V₂O₃(OH)₂ in C2/m by r2SCAN+U+rVV10 => sliding barrier ΔE_slide 17.74 meV/Å²
CuC4H4O4·H2O in Pmn21 by r2SCAN+U+rVV10 => sliding barrier ΔE_slide 14.99 meV/Å², interlayer slip barrier (harder-to-shear interface if there are two) 14.99 meV/Å²
Ta₂NbS₆ in P3̄1m by vdW-DF-cx => sliding barrier ΔE_slide 3.67 meV/Å², interlayer slip barrier (harder-to-shear interface if there are two) 3.67 meV/Å²
ordered CrBr₁.₅Cl₁.₅ in R3 by r2SCAN+U+rVV10 => sliding barrier ΔE_slide 0.98 meV/Å²
Bi₂GeTe₄ in R3̄m by r2SCAN+D4 => sliding barrier ΔE_slide 1.86 meV/Å²
NbS₂ in P6̄2c by r2SCAN+rVV10 => sliding barrier ΔE_slide 0.20 meV/Å², interlayer slip barrier (harder-to-shear interface if there are two) 0.20 meV/Å²
CrOCl in Pmmn by r2SCAN+U+rVV10 => sliding barrier ΔE_slide 4.18 meV/Å²
BiSb in R3m by r2SCAN+D4 => sliding barrier ΔE_slide 11.72 meV/Å², interlayer slip barrier (harder-to-shear interface if there are two) 11.72 meV/Å²
HfTeSe4 in P2/m by r2SCAN+rVV10 => sliding barrier ΔE_slide 1.83 meV/Å², interlayer slip barrier (harder-to-shear interface if there are two) 1.83 meV/Å²
GaSbTe in Pbam by r2SCAN+D4 => sliding barrier ΔE_slide 3.27 meV/Å², interlayer slip barrier (harder-to-shear interface if there are two) 3.27 meV/Å²
1T-TiSe₂ by r2SCAN+rVV10 => sliding barrier ΔE_slide 3.14 meV/Å²